compound, symmetry, system, method, median group speed of heat-carrying modes in the direction of poorest heat conduction [km s⁻¹], κ-weighted median phonon lifetime for transport along the least conductive direction [ps]
Ca3BN3, "P4/mmm, no. 123", calculated at 600 K, DFT (r2SCAN), 2.8, 2.5